Computed values

Calculations on Al2SiSe (space group I-42d) with r2SCAN meta-GGA yield a frequency of the most intense IR-active phonon of 460 cm^-1, a maximum IR mode intensity of 371 km/mol, a total integrated IR intensity of 1568 km/mol and a highest polar LO phonon frequency of 496 cm^-1.
With r2SCAN meta-GGA, we obtain for Ca3(BO3)2 (space group R-3c) (at 300 K) a lattice thermal conductivity (κl) along [100] of 2.1 W/m-K, a LTC along the b-axis of 2.1 W/m-K and a lattice thermal conductivity along [001] of 2.0 W/m-K.
With r2SCAN+rVV10, we obtain for Na2USn2S6 (space group C2/m, no. 12) a VB1–VB2 splitting of 0.41 eV.
Calculations on ScNpBr6 (space group C2/m, no. 12) with r2SCAN+rVV10 yield a NN Sc–Br separation of 2.65 angstrom and a NN Np–Br separation of 2.87 angstrom.
Calculations on SrInAl (space group C2/m, no. 12) with r2SCAN meta-GGA yield a principal EFG component Vzz at the Sr site of 2.25 ×10²¹ V/m², an asymmetry parameter of the electric field gradient at Sr of 0.09, an unsigned quadrupole coupling constant (QCC) of Sr of 16.6 MHz, a highest pure quadrupole resonance frequency of strontium of 2.76 MHz, a principal EFG component Vzz at the In site of 3.50 ×10²¹ V/m² and an asymmetry parameter of the electric field gradient at In of 0.23.
Calculations on Cu3RuO6 (space group R-3, no. 148) with HSE06 hybrid DFT yield a calculated bandgap Eg for a single spin orientation of 2.55 eV.
With r2SCAN meta-GGA, we obtain for AlPO4 (space group I-4) (remark: without LO-TO splitting) a top zone-centre optical mode of 1117 cm^-1.
Calculations on HfTi2NiCu2Al3 (space group Amm2, no. 38) with r2SCAN meta-GGA yield a real dielectric function ε1(633 nm) of -0.71 and an imaginary dielectric function ε2(633 nm) of 23.
Calculations on neutral Cu at an interstitial site in In5N2PAs2 (space group Cm, no. 8) (30-atom supercell, elemental reference states) with HSE06 hybrid DFT (remark: doubtful: it includes the strain energy of another functional's geometry) yield a ΔEf of 0.5 eV.
Calculations on a random mixed crystal of Zr2NiP0.5As1.5 (space group P6_3/mmc, no. 194) with r2SCAN meta-GGA yield a mixing enthalpy of 2.5 meV atom⁻¹, a symmetric Margules parameter W of 0.033 eV per shared site, a density of 7.15 g/cm³ and a relative volume deviation from Vegard's law of 0.0 %.
With r2SCAN meta-GGA, we obtain for Y5AgS8 (space group I-4) a static dielectric constant κ of 24.
Calculations on Cu6Zn3Ga (space group P2_1/m, no. 11) with r2SCAN meta-GGA yield a bare plasma frequency ωpl of 8.20 eV, a root mean square (RMS) electron velocity on the Fermi surface of 11.1 ×10⁵ m/s, a ρ0 × λ of 8.41 ×10⁻¹⁶ Ω m², a minimum plasma frequency of 7.92 eV, a Drude plasma energy (maximum over directions) of 8.35 eV and a ρ0λ along the best axis of 8.06 ×10⁻¹⁶ Ω m².
With r2SCAN + spin-orbit coupling, we obtain for HfZrFeRh (space group F-43m, no. 216) a m_orb(Hf) for M ∥ a of -0.016 μB, a m_orb(Zr) for M ∥ a of -0.015 μB, a m_orb(Fe) for M ∥ a of 0.022 μB and a m_orb(Rh) for M ∥ a of 0.025 μB.
With DFT (PBEsol), we obtain for MgHgSe2 (space group Pmn21) a formation energy per atom of -0.7 eV/atom.
With SevenNet-0 (machine-learned potential), we obtain for Sc3SiC (space group Pm-3m, no. 221) an average volume per atom of 17 Å³ per atom.
Calculations on elpasolite Cs2NaTbCl6 with r2SCAN+rVV10 yield a bulk modulus K of 25 GPa.